Calculated properties

When CaPt3SrZn (#160) (+1.5% uniaxial strain along [1-100]) is calculated with r2SCAN+SOC, the cell volume per atom is 19.2 Å^3/atom.
When Al5Ni6Zn (#65) is calculated with DFT-r2SCAN, the B0 is 175 GPa.